Calculated properties

r2SCAN meta-GGA run on CsAg (Fm3̄m, No. 225) finished: cell volume = 439.1 Å³, number of atoms in the cell = 8
HISS run on Cu₂SiTe₃ (Imm2, No. 44) finished: cell volume V (12 atoms) = 312.5 Å³
revTPSS run on VAs₂ (P6₂22, No. 180) finished: conventional cell volume = 135.3 Å³, number of atoms in the cell = 9
r2SCAN meta-GGA run on Ag₃Sn₅P₆ (I4̄3m, No. 217) finished: unit cell volume (56 atoms) = 1304 Å³, volume per atom = 23.28 Å³
DFT (PBEsol) run on Cd₂SeTe (R3̄m, No. 166) finished: volume of the unit cell (hexagonal axes) = 296.3 Å³, number of formula units Z = 3
r2SCAN meta-GGA run on La₂MgTiO₆ (C2/m, No. 12) finished: volume of the conventional unit cell (20 atoms) = 243.0 Å³
DFT (PBEsol) run on KCsMg2As2 (P4mm) finished: conventional cell volume = 172.8 Å³, number of atoms in the cell = 6
r2SCAN meta-GGA run on Nb3CN4 (P42/n) finished: unit cell volume (32 atoms) = 428.5 Å³
DFT (PBE) run on ZrMoC₂ (R3̄m, No. 166) finished: unit cell volume (hexagonal axes) = 138.0 Å³, number of atoms in the cell = 12
r2SCAN+U run on V₂Mo₃O₁₄ (Pc, No. 7) finished: cell volume (76 atoms) = 1005 Å³, volume per atom = 13.22 Å³
r2SCAN+rVV10 run on NaScS2 (R-3m) finished: cell volume (hexagonal axes) = 238.0 Å³, number of formula units Z = 3
r2SCAN meta-GGA run on LaPd₄Al (Cmmm, No. 65) finished: conventional cell volume = 218.4 Å³, number of atoms in the cell = 12, volume per atom = 18.20 Å³